Simulation summary

zinc germanium arsenide (101) [I$\bar{4}$2d] on top of titanium dioxide (110) [P4$_{2}$/mnm] by r2SCAN+rVV10 -> work of interfacial separation 0.427 J m-2, minimum interfacial distance 2.07 Å, potential step due to the interface dipole -0.159 eV
Ca2Al2O5 (Fmmm) by GW (G0W0 from r2SCAN) -> calculated bandgap energy 6.29 eV